Calculated properties

crystal  symmetry  method  remark  result
monoclinic Mn4VO5  P21/m, #11  r2SCAN+U  -  cell volume 215.4 Å³; number of formula units Z 2
orthorhombic TaRhPt  Ama2, #40  r²SCAN  -  unit cell volume (12 atoms) 187.1 Å³; volume per atom 15.59 Å³
ScNbMoGa  P4mm  GGA-PBEsol  -  conventional cell volume (4 atoms) 68.30 Å³; volume per atom 17.07 Å³
Hf3Al3C5  P63/mmc  PET-MAD-S 1.6 (machine-learned potential)  -  volume of the conventional unit cell 261.5 Å³; number of atoms in the cell 22
GeSe2  P-3m1  optB88-vdW  -  volume of the unit cell (3 atoms) 70.50 Å³; volume per atom 23.50 Å³
hexagonal Cs3Fe2F9  P63/mmc, #194  r2SCAN+U  -  unit-cell volume 513.8 Å³; number of atoms in the cell 28
cubic GeP2  Pa-3, #205  r2SCAN-L  -  unit-cell volume (12 atoms) 213.1 Å³
orthorhombic Y3Cu2Si3  Cmcm, #63  r²SCAN  -  cell volume V (Z = 4) 627.5 Å³
hexagonal CuRhO2  P63/mmc, #194  r2SCAN+U  -  unit cell volume (Z = 4) 187.7 Å³
trigonal CoNiAs2  P-3m1, #164  GGA-PBE  -  unit-cell volume (Z = 1) 56.85 Å³
rhombohedral Mn23O42(AsO4)2  R-3, #148  r2SCAN+U+rVV10  -  conventional cell volume (hexagonal axes, Z = 3) 2792 Å³
tetragonal PbTiO2Te  I4mm, #107  MACE-MPA-0 (machine-learned potential)  doubtful: it relaxed to a cell whose proportions differ from the given one's by over 8%  cell volume (Z = 2) 185.1 Å³; volume per atom 18.51 Å³
hexagonal Sc6FeSb2  P-62m, #189  GGA-PBEsol  -  unit cell volume (Z = 1) 189.4 Å³; volume per atom 21.04 Å³
spinel CoCr2O4  Fd-3m, #227  r2SCANh  -  volume of the conventional unit cell 574.6 Å³; number of formula units Z 8; volume per atom 10.26 Å³
FePt  Pm-3m  GGA-PBE  not the ground state  cell volume 28.54 Å³; number of formula units Z 1
Li3AlN2  Ia-3  r²SCAN  -  cell volume V (96 atoms) 837.1 Å³
CsCl-type CoAl  -  EAM (force field)  -  unit cell volume (2 atoms) 26.15 Å³
cubic Cs2SrMgBr6  Fm-3m, #225  AM05+U  -  unit cell volume 1455 Å³; number of atoms in the cell 40; volume per atom 36.37 Å³
Ir5Sn2  P4/mmm  MACE-MPA-0 (machine-learned potential)  -  volume of the unit cell (Z = 1) 121.9 Å³
tetragonal Sr4FeV2O10  I4/mmm, #139  PBE+U  -  unit-cell volume 434.5 Å³; number of atoms in the cell 34; volume per atom 12.78 Å³
monoclinic LuBiWO6  Pc, #7  HSE  -  unit cell volume 238.9 Å³; number of formula units Z 2; volume per atom 13.27 Å³
trigonal CsTlTiF6  P312, #149  r²SCAN  -  unit cell volume 201.0 Å³; number of atoms in the cell 9
trigonal SnSiP  P-3m1, #164  vdW-DF-cx  -  unit-cell volume 263.4 Å³; number of atoms in the cell 12
monoclinic Mo2VSe5Te  Cm, #8  r2SCAN+D3(BJ)  -  unit cell volume (Z = 2) 383.2 Å³; volume per atom 21.29 Å³